First-principles data

Ba2CaZn3 in No. 65 by r²SCAN -> energy above hull 75 meV/atom, cohesive energy 1.92 eV/atom, states at Fermi level 0.71 per eV per atom, unenhanced Sommerfeld coefficient 10.08 mJ/(mol K²), density 4.63 g/cm³